Computed values

Calculations on Nb$_2$AlMo (space group Fm$\bar{3}$m, No. 225) with DFT (r2SCAN) yield a wavenumber of the lowest-lying optical phonon at the Brillouin zone centre (negative if imaginary) of 121.6 cm-1.